First-principles data

Within DFT (r2SCAN), Ba8In8O19 in Cm is found to have a relative In-s weight at the conduction band edge of 29.6 %.